* monoclinic Bi2YNa3S6 (No. 12): r²SCAN field gradient Vzz (Y) 1.03 ×10²¹ V/m², field gradient's asymmetry (Y) 0.03, field gradient Vzz (Bi) 0.35 ×10²¹ V/m², field gradient's asymmetry (Bi) 0.51, quadrupole coupling size (Bi) 3.62 MHz, highest NQR line (Bi) 0.590 MHz
* MgTe3O8 (C2/c): r²SCAN field gradient Vzz (Mg) -0.74 ×10²¹ V/m², field gradient's asymmetry (Mg) 0.95, quadrupole coupling size (Mg) 3.56 MHz, highest NQR line (Mg) 0.948 MHz